formula  space group  method  remark  total spin moment [μB/formula unit]
Mn6Ni5CuAl4  R3m  r²SCAN  -  11.14
intermetallic TiNiAl  Amm2  GGA-PBE  -  0.53
lead chromium oxide (Pb2CrO4)  I4/mmm  GGA-PBEsol  another spin order may be lower  2.00
scandium indium selenide (ScInSe3)  Fddd  HSE  -  0.00
intermetallic Ce2Co3Ga  R-3m  GGA-PBE  -  0.00
anti-Ruddlesden–Popper Ca4As2O  -  r2SCANh  -  0.00
Sc3HfP  Pbcm  r²SCAN  -  0.00
bismuth cobalt oxide (BiCoO3)  Pnma  r2SCAN+U  -  0.00
In8SbAs7  F-43m  HSE06+D3  -  0.00
copper chromium fluoride (Cu3CrF12)  R-3c  r2SCAN+U  -  0.00
Ni2Mn3O8  Cmce  r²SCAN  another spin order may be lower  5.00
vanadium boride (V3B4)  Immm  r²SCAN  -  0.00
K3CuZn2F9  C2/m  r²SCAN  -  0.00
scandium tin telluride (Sc2SnTe)  R-3m  GGA-PBE  -  0.00
TaNb6In  Pm-3  r²SCAN  -  0.00
bismuth niobium oxide (Bi2Nb3O6)  P-62m  r²SCAN  -  0.00